DFT (r2SCAN) run on CaScCu₂Ge₂ [P-3m1, trigonal] finished: V/N = 18.2 Å3/atom
r²SCAN+rVV10 run on LaY₅Sb₆ [C2/m, monoclinic] finished: Y–Sb nearest-neighbor distance = 3.06 Å, La–Sb nearest-neighbor distance = 3.18 Å
r²SCAN with HSE06 band edges run on Ga₅P₃Se₃ [Pmm2, orthorhombic], substitutional N impurity at the Se site (N_Se), Wyck. 2h, x/a = 0.5, y/b = 0.34, z/c = 0.73 (remark: further charges may be stable) finished: zero-phonon line for electron capture in charge state 0 = 1.10 eV, relaxation energy E_rel (electron capture, initial charge 0) = 0.45 eV, average phonon energy ⟨ħω⟩ for electron trapping at a defect of charge 0 = 21 meV, lower bound to the Huang-Rhys S factor for electron capture at a centre in charge state 0 = 21.3, configuration-coordinate crossing-point barrier for electron capture by the 0 charge state = 0.23 eV, vertical emission energy for radiative electron capture by the 0 state = 0.65 eV
r²SCAN+rVV10 run on film of Pnma PtSi(101) on P6₃/mmc Mg(0001) finished: interface separation energy = 2.56 J/m2, shortest nearest-neighbour distance across the interface = 2.68 Å, work function difference (PtSi minus Mg) = 1.17 eV
r²SCAN+rVV10 run on B2 YAu finished: cohesive energy = 4.98 eV per atom
r²SCAN + SOC run on PrAuGe [P6₃mc, hexagonal] (remark: The undoped crystal's own electrons and holes change the coefficient by 10 μV/K or more up to 10²¹ per cm³ at 300 K, up to 10²¹ at 600 K and up to 10²¹ at 900 K, and the second set's often at heavier doping and lower temperature too. Those values, of which some even have their sign reversed, hang on the overlap, and on giving electrons and holes the same relaxation time. r2SCAN can close a real gap. In the DFT code and without spin-orbit coupling, HSE06 gives these bands no gap) finished: a-axis Seebeck coefficient αa (undoped, T = 300 K) = -3 μV/K, a-axis Seebeck coefficient αa (undoped, T = 600 K) = -3 μV/K, a-axis Seebeck coefficient αa (undoped, T = 900 K) = 0 μV/K, intrinsic Scc(300 K) = -27 μV/K, intrinsic Scc(600 K) = -64 μV/K, intrinsic Scc(900 K) = -90 μV/K
vdW-DF3-opt2 run on eitelite Na₂Mg(CO₃)₂ finished: calculated smallest valence-to-conduction band separation at the same k-point = 4.64 eV
RPA@r²SCAN run on Sb2AlP2As [P-3m1] (remark: doubtful: it includes the strain energy of another functional's geometry) finished: E_f = 0.00 eV per atom
DFT (r2SCAN) run on YGe₂ [Cmmm, orthorhombic] finished: pressure shift rate of the highest-frequency vibrational mode = 4.7 cm-1/GPa, mode Grüneisen parameter γ of the highest optical phonon = 1.47, minimum mode Grüneisen parameter for frequencies at or above 50 cm-1 = 0.7, volumetric elastic modulus = 76 GPa
DFT (r2SCAN) run on K₂U₃N₆ [C2/m, monoclinic] finished: average partial charge on potassium by Bader partitioning = 0.81 e, average partial charge on uranium by Bader partitioning = 2.42 e, average partial charge on nitrogen by Bader partitioning = -1.48 e
DFT (r2SCAN) run on AgCu₄(PO₄)₃ [C2/c, monoclinic] finished: electron effective mass at 5° from the normal to the bc plane = 6.7 m0
r²SCAN+rVV10 run on glassy Ga₀.₈₃Zr₀.₁₇O₁.₅₈ (remark: a learned potential made the glass; this method failed its lab check; its conductivities tend to be low) finished: κAF(600 K) = 1.08 W/(m K)
DFT (r2SCAN) run on CaMgRh [P-62m, hexagonal] finished: unscreened Drude plasma energy = 3.16 eV, unscreened plasma energy (minimum over polarisation directions) = 3.11 eV, ħω of the lowest plasmon = 7.76 eV, plasmonic quality factor −ε1/ε2 at 633 nm = 0.44, solar energy absorption of an opaque layer = 37 %, daylight transmittance of a 10 nm film = 30 %
r²SCAN with HSE06 band edges run on Ca₅Al₂P₆ [Pbam, orthorhombic], vacancy on the P sublattice (V_P), 4h position, fractional coordinates 0.01, 0.41, 0.5, optimal growth conditions for forming this defect (remark: further charges may be stable) finished: defect formation energy at mid-gap = 1.20 eV
r²SCAN+U run on SrMnF6 [R-3] finished: calculated smallest valence-to-conduction band separation at the same k-point = 3.96 eV
DFT (r2SCAN) run on BaRuIrGe₂ [I-4m2, tetragonal] finished: occupation n_4s per Ge atom = 1.5, Ge 4s-band center vs. EF (occupied states) = -8.90 eV, occupation n_4p per Ge atom = 3.0, Ge 4p-band center vs. EF (occupied states) = -3.23 eV